Computed values

Compound, Symmetry, Functional, Result
Cs3KNa2As2, "P3m1, No. 156", r²SCAN+rVV10, energy above hull 12 meV/atom; cohesive energy 1.94 eV/atom; density 3.51 g/cm³
Li2FeV(PO4)2(OH)2, "P-1, No. 2", r²SCAN+U, energy above hull 1 meV/atom; density 3.26 g/cm³
alpha-KMo2O2(PO4)(P2O7), -, r²SCAN+U, energy above hull 0.0 meV/atom; density 3.25 g/cm³
Li2CaZnF6, "R3, No. 146", r2SCAN, energy above hull 50 meV/atom; cohesive energy 4.47 eV/atom; density 3.50 g/cm³